Calculated properties

Calculations on NaCl-type HgS with rev-vdW-DF2 yield a unit-cell volume of 169.4 Å³, a number of formula units Z of 4 and a volume per atom of 21.18 Å³.

With PBEsol, we obtain for Cd2SnO4 (No. 12) a unit-cell volume of 187.3 Å³, a number of formula units Z of 2 and a volume per atom of 13.38 Å³.

Calculations on Na2LiFeH6 (No. 225) with PBEsol yield a unit-cell volume of 350.7 Å³ and a number of atoms in the cell of 40.

Calculations on Y3Cu4Ge2 (No. 189) with r2SCAN yield a unit-cell volume of 164.7 Å³ and a number of atoms in the cell of 9.

With vdW-DF3-opt2, we obtain for CsSnI3 (No. 62) (remark: it relaxed far from the starting structure) a unit-cell volume (Z = 4) of 902.6 Å³ and a volume per atom of 45.13 Å³.

With r2SCAN+D3(BJ), we obtain for K2MgH3F (No. 71) a unit-cell volume (14 atoms) of 211.8 Å³.

With PBE+D3(BJ), we obtain for WSe3 (No. 130) a unit-cell volume (Z = 4) of 446.6 Å³.

Calculations on Hf2Zr4CoSn2 (No. 38) with r2SCAN yield a unit-cell volume (18 atoms) of 380.0 Å³.